DFT results

When Tl2CO3 in C2/m is calculated with r²SCAN+rVV10, the vibrational entropy S_vib at T = 50 K is 46.2 J/(mol K), the vibrational entropy S_vib at T = 100 K is 93.6 J/(mol K), the vibrational entropy S_vib at T = 200 K is 156.0 J/(mol K), the vibrational entropy S_vib at T = 298 K is 197.4 J/(mol K), the vibrational entropy S_vib at T = 600 K is 281.4 J/(mol K) and the vibrational entropy S_vib at T = 1000 K is 351.0 J/(mol K). In the lab, it shows a standard entropy of 37.1 cal/(mol K) (single crystal, 298 K).